Calculated properties

At the r2SCAN level, RhCa2SbO6 [P21/c] (for T = 600 K) shows a size of cubic forces relative to harmonic forces in per cent for classical thermal motion of 22, a four-phonon percentage of the total scattering rate of heat-carrying phonons of 18 and a coherence contribution to lattice thermal conductivity in percent of 22.

According to r2SCAN+rVV10, RbTaCl6 [C2/c] (at 300 K) has a size of cubic forces relative to harmonic forces in per cent for classical thermal motion of 19, a four-phonon percentage of the total scattering rate of heat-carrying phonons of 19 and a coherence contribution to lattice thermal conductivity in percent of 30.

At the r2SCAN level, Na2Zn(SeO4)2·2H2O [P-1] (for T = 300 K) shows a size of cubic forces relative to harmonic forces in per cent for classical thermal motion of 19 and a coherence contribution to lattice thermal conductivity in percent of 27.

According to r2SCAN+U, BaMo2(P2O7)2 [C2/c] (at 600 K) has a size of cubic forces relative to harmonic forces in per cent for classical thermal motion of 18, a four-phonon percentage of the total scattering rate of heat-carrying phonons of 22 and a coherence contribution to lattice thermal conductivity in percent of 56.